[r2SCAN+U] magnesium cobalt iron oxide Mg₁₄CoFeO₁₆ (P4/mmm): K/μ = 1.38, compressional wave velocity = 9.19 km/s, transverse sound velocity = 5.58 km/s, Debye sound velocity v_D = 6.16 km/s, T_Debye = 870 K, minimum lattice contribution to the thermal conductivity = 2.5 W/mK
[DFT-r2SCAN] Hf₂ZrRu₃ intermetallic (P3̄m1) (remark: metallic, and in good metals electrons carry most of the heat): K/μ = 2.00, compressional wave velocity = 5.27 km/s, transverse sound velocity = 2.89 km/s, Debye sound velocity v_D = 3.22 km/s, T_Debye = 373 K, minimum lattice contribution to the thermal conductivity = 0.93 W/mK